PbLaO2Cl [C2/m] by r²SCAN -> calculated minimum vertical gap between the valence and conduction bands 3.54 eV
Tl2CaF4 [I4/mmm] by HSE -> calculated energy band gap 4.34 eV
InSbSe3 [R3m], freestanding sheet, 1 layer by DFT-LDA -> energy of cleavage 0.25 J/m²
CuAg3Al8 [P4/mmm] by r2SCAN+rVV10 -> enthalpy of formation -0.03 eV per atom
IrPdSi2 [P4/mmm] by PET-OMat-S (machine-learned potential) -> elastic constant C44 6.42 GPa, VRH Poisson's ratio 0.464, polycrystalline longitudinal sound velocity 4.301 km s⁻¹, transverse sound velocity vt of the polycrystalline aggregate 1.117 km s⁻¹, elastic Debye temperature θD 157.9 K
Ti3Te [Pm-3m] by anisotropic Eliashberg theory in r2SCAN -> r2SCAN superconducting critical temperature from the anisotropic Eliashberg equations 9.0 K
BaRhH2 [P4/mmm] by r²SCAN -> theoretical density 6.88 g/cm^3, decomposition energy (negative if stable) 49 meV atom⁻¹, cohesive energy 3.54 eV per atom, N(EF) 0.22 per eV per atom
Si2N3H [Cmc21] by r²SCAN -> enthalpy of formation -1.09 eV per atom
Tl2MnCrCl6 [P21/c] by r2SCAN+U -> calculated minimum vertical gap between the valence and conduction bands 0.92 eV
CsTlGe2I6 [R3] by r2SCAN+rVV10 -> maximum eigenvalue of the hole effective-mass tensor 0.18 m_e, splitting between the top two valence bands at the VBM 1.19 eV, smallest splitting between the lowest and next conduction bands near the conduction band minimum 0.10 eV, closest approach in energy of the top valence band to the next lower band around the VBM 1.10 eV
Cs2AgBiCl6 [P-3m1] by r2SCAN+rVV10 -> min. optical phonon freq. 36 cm^-1, maximum vibrational wavenumber 260 cm^-1
Sm2Tc2O7 [Fd-3m] by r²SCAN -> theoretical density 7.27 g/cm^3, decomposition energy (negative if stable) -58 meV atom⁻¹
Nd2Ni2Ga (001) [Immm] by RPBE -> ΔE_H (RPBE) -0.27 eV, RPBE adsorption energy of CH3 0.49 eV, RPBE adsorption energy of H relative to that of CH3 -0.76 eV
Na4ClF3 [Pm-3m] by r²SCAN (remark: doubtful: it includes the strain energy of another functional's geometry) -> ΔE_mix vs. Fm-3m NaCl and Fm-3m NaF 139.9 meV atom⁻¹
Cs3AuPb4 [P-4m2] by r2SCAN+rVV10 -> enthalpy of formation -0.34 eV per atom
CsAl(SeO4)2 [P-3] by r²SCAN -> cell volume per atom 16.0 Å³ per atom